Calculated properties

1. alpha-HgS, P_S center: r²SCAN+rVV10 with HSE06 band edges transition level above valence band (+3/+2) 0.35 eV, transition level below conduction band (+3/+2) 1.86 eV, transition level above valence band (+2/+1) 0.47 eV, transition level below conduction band (+2/+1) 1.74 eV, transition level above valence band (+1/0) 0.75 eV, transition level below conduction band (+1/0) 1.46 eV
2. UO2Cl2 in Pnma, Cl vacancy: r²SCAN with HSE06 band edges (remark: further charges may be stable) transition level above valence band (+1/0) 2.46 eV, transition level below conduction band (+1/0) 0.97 eV
3. Ba2MgBiSb in Cmc2_1, No. 36, Al_Mg center: r²SCAN+rVV10 with HSE06 band edges transition level above valence band (+1/0) 1.18 eV, transition level below conduction band (+1/0) 0.02 eV
4. CaIn2S4 in Cccm, No. 66, S_In center: r²SCAN with HSE06 band edges (remark: further charges may be stable) transition level above valence band (0/-1) 1.26 eV, transition level below conduction band (0/-1) 1.85 eV
5. HfZrO4 in Pc, No. 7, W_Hf center, ordered arrangement of the alloy atoms: r2SCAN meta-GGA transition level above valence band (+2/+1) 2.46 eV, transition level above valence band (+1/0) 2.77 eV, transition level above valence band (0/-1) 4.02 eV
6. T2-MgAl2C2, vanadium atom occupying a magnesium lattice site: HSE06 hybrid DFT transition level above valence band (+1/0) 0.40 eV, transition level below conduction band (+1/0) 2.10 eV
7. θ-AlF3, Al_i center: r²SCAN with HSE06 band edges transition level above valence band (+3/+2) 5.21 eV, transition level below conduction band (+3/+2) 4.82 eV, transition level above valence band (+2/+1) 5.42 eV, transition level below conduction band (+2/+1) 4.61 eV, transition level above valence band (+1/0) 7.99 eV, transition level below conduction band (+1/0) 2.04 eV
8. maricite-type AgMgVO4, Mo_V center: HSE06 hybrid DFT (remark: further charges may be stable) transition level above valence band (+1/0) 2.89 eV, transition level below conduction band (+1/0) 0.93 eV